[r2SCAN with the coupling to phonons] orthorhombic Sc₂Ni₂Cd₃ in Cmmm, #65: r2SCAN electronic specific heat coefficient γ, including any spin-orbit correction = 9.56 mJ/(mol K²)
[HSE] VMo2W3 in P4/mmm, on the lattice of VNb2W3 (remark: without LO-TO splitting): highest phonon wavenumber at q = 0 (without LO–TO splitting) = 320 cm^-1